First-principles data

indium zinc tin gallium oxide glass (In0.5Zn0.22Sn0.2Ga0.08O1.49) / r2SCAN (remark: a learned potential made the glass) / DC dielectric constant 15.850